Computed values

Within DFT-r2SCAN, PbBeSiO4 (space group Cm) is found to have an energy of formation of -2.54 eV/atom.
Within DFT-r2SCAN, BaNi3As3 (space group Pm-3n) is found to have an energy of formation of -0.56 eV/atom.